Calculated properties

compound	space group	theory	equilibrium volume predicted by a machine-learned interatomic potential [Å³ per atom]	MLIP formation energy (MLIP-relaxed structures) [eV/atom]	ΔE_MLIP vs. competing phases (all phases MLIP-relaxed) [meV/atom]
SrSb2O5	No. 2	the learned potential PET-MAD, at its own relaxed structure and not DFT's	15.37	-1.965	78
SrInAlO4	No. 14	the learned potential PET-OMATPES, at its own relaxed structure and not DFT's	14.97	-2.625	151